DFT results

vanadium monosulfide in F-43m | r²SCAN (remark: another spin order may be lower) | total magnetic moment: 2.40 μB/formula unit
CaNaP in P4/nmm | r²SCAN | total spin moment per formula unit: 0.00 μB
Th2TaVN6 in P21/c | r²SCAN | total spin moment: 0.00 μB/formula unit
Ru16Ge7Si9 in R3 | r²SCAN | total spin moment: 0.00 μB per formula unit
SnIn6Ba in P4/mmm | r²SCAN | magnetic moment: 0.00 μB/formula unit
Mg2Ca5Ba in Immm | r²SCAN | net magnetisation: 0.00 μB per formula unit
MgV2H6 in R-3m | r²SCAN | net magnetic moment: 0.00 μB/formula unit
NiCoRu in P3m1 | PBEsol (remark: another spin order may be lower) | magnetic moment per formula unit: 2.28 μB
SrPtIn6 in P-6m2 | r2SCAN+rVV10 | total magnetic moment per formula unit: 0.00 μB
Sr2Ag2CoO2Se2 in I4/mmm | LDA (remark: another spin order may be lower) | magnetic moment: 2.34 μB/formula unit
Zn6CuMn in Fm-3m | MS-B86bl (remark: not the ground state) | magnetic moment per formula unit: 2.82 μB
VTl4Br6 in Im-3m | r2SCAN+U+rVV10 | net magnetic moment: 0.00 μB per formula unit